Simulation summary

DFT-r2SCAN run on Y2ScTiGe2 [Cmcm] finished: formation energy = -0.8 eV atom⁻¹
DFT-r2SCAN run on Fe5Al2Ge [P4/nmm] finished: formation energy = -0.1 eV atom⁻¹
DFT-r2SCAN run on Y3Al [Cmcm] finished: formation energy = -0.2 eV atom⁻¹
DFT-PBEsol run on Ga6P3As2Sb [P-4m2] finished: formation energy = -0.3 eV atom⁻¹
DFT-r2SCAN run on HfNb2Si3Ge3 [C2] finished: formation energy = -0.4 eV atom⁻¹
MACE-MPA-0 (machine-learned potential) run on BaLaIr2Ge6 [Amm2] finished: formation energy = -0.6 eV atom⁻¹
DFT-r2SCAN run on Nb3Co8Al [R3m] finished: formation energy = -0.1 eV atom⁻¹
DFT-r2SCAN run on Ba4Al6O12Te [I-43m] finished: formation energy = -3.3 eV atom⁻¹
DFT-r2SCAN run on Pd2Ag2Zn [I4/mmm] finished: formation energy = -0.3 eV atom⁻¹
DFT-HSE06 run on In3TiSn2O6 [C2/m] finished: formation energy = -1.4 eV atom⁻¹
DFT-r2SCAN run on CaMn2GeN4 [Pc] finished: formation energy = -0.5 eV atom⁻¹
DFT-r2SCAN run on ordered ScTiSb0.5As0.5 [I4mm] finished: formation energy = -0.9 eV atom⁻¹
DFT-r2SCAN run on MgZr6Zn [Pm-3] finished: formation energy = 0.0 eV atom⁻¹
PET-MAD-S 1.6 (machine-learned potential) run on ordered Hg0.8Mg0.2S0.8Te0.2 [Imm2] finished: formation energy = -0.5 eV atom⁻¹
r²SCAN+U run on CrIr2V3O12 [Cmm2] finished: formation energy = -1.9 eV atom⁻¹
DFT-r2SCAN run on ordered K1.5Na0.5RhO3 [C2/m] finished: formation energy = -1.3 eV atom⁻¹
r²SCAN+rVV10 run on Eu2CuTe4 [P-4m2] finished: formation energy = -1.2 eV atom⁻¹
DFT-r2SCAN run on AmCd3P3 [P63/mmc] finished: formation energy = -0.5 eV atom⁻¹
DFT-r2SCAN run on VRh4Pt2 [C2/m] finished: formation energy = -0.3 eV atom⁻¹
DFT-r2SCAN run on RbCN [R3m] finished: formation energy = -0.4 eV atom⁻¹; vs experiment: RbCN (Fm-3m): formation enthalpy -117 kJ/mol (298.15 K)
revPBE+D3 run on rock salt EuSe finished: formation energy = -2.1 eV atom⁻¹; vs experiment: formation enthalpy -450.4 kJ/mol, or -2.334 eV/atom (298.15 K, derived from mean atomisation enthalpy, Knudsen effusion mass spectrometry)
DFT-r2SCAN run on Ti2Ru3Bi2 [R3m] finished: formation energy = -0.3 eV atom⁻¹
DFT-r2SCAN run on La6ScIn2 [C2/m] finished: formation energy = -0.3 eV atom⁻¹
r²SCAN+U+rVV10 run on RbMoCl6 [Cm] finished: formation energy = -1.3 eV atom⁻¹
DFT-r2SCAN run on Sr3Zn2In [P4/mmm] finished: formation energy = -0.3 eV atom⁻¹
SCAN run on ordered Ga0.2Al0.8P0.2As0.8 [Imm2] (remark: doubtful: it includes the strain energy of another functional's geometry) finished: formation energy = -0.6 eV atom⁻¹
DFT-r2SCAN run on Ba2YNbO6 [I4/m] finished: formation energy = -3.4 eV atom⁻¹
rVV10 run on PbSnS2 [P21/c], 2D form, 1 layer finished: formation energy = -0.5 eV atom⁻¹
r²SCAN+rVV10 run on Cs3TmSc2Te6 [C2/m] finished: formation energy = -1.5 eV atom⁻¹
DFT-HSE06 run on GaAl3N3Sb [P3m1] (remark: doubtful: it includes the strain energy of another functional's geometry) finished: formation energy = -0.9 eV atom⁻¹
DFT-r2SCAN run on Y7Sc24NbO48 [R-3] finished: formation energy = -3.8 eV atom⁻¹
DFT-r2SCAN run on SrZnOS [Pbca] finished: formation energy = -2.0 eV atom⁻¹